ZnNb₃S₆ (P6₃22) by Meep, on r2SCAN => polarization extinction ratio (PER) of the wire grid at 365 nm 23.5 dB, TM transmittance of the wire-grid polarizer at 365 nm 67 %
Cu₂BeGeTe₄ (I4̄) by Meep, on r2SCAN+rVV10 with the gap of HSE06 => polarization extinction ratio (PER) of the wire grid at 365 nm 23.4 dB, TM transmittance of the wire-grid polarizer at 365 nm 68 %
BaCu₂(AsO₄)₂ (P2₁/c) by Meep, on r2SCAN with the gap of HSE06 => polarization extinction ratio (PER) of the wire grid at 365 nm 0.0 dB, TM transmittance of the wire-grid polarizer at 365 nm 96 %
Y₃ZrN₄ (Cmmm) by Meep, on r2SCAN => polarization extinction ratio (PER) of the wire grid at 365 nm 13.0 dB, TM transmittance of the wire-grid polarizer at 365 nm 73 %